First-principles data

Compound  Symmetry  Method  Result
PuMg2Li3O6  C2/m, no. 12  r2SCAN meta-GGA  sizes of spin moments (with spin-orbit coupling, Pu) 2.51 μB
Co2CsSbBr8  R-3, no. 148  r²SCAN+U+rVV10  sizes of spin moments (with spin-orbit coupling, Co) 2.56 μB